## BaNiZn (P-6m2)
SG4 results
product of resistivity and electron mean free path in the ab plane: 18.58 10⁻¹⁶ Ω m²
c-axis resistivity scaling figure of merit (ρ_0λ): 21.36 10⁻¹⁶ Ω m²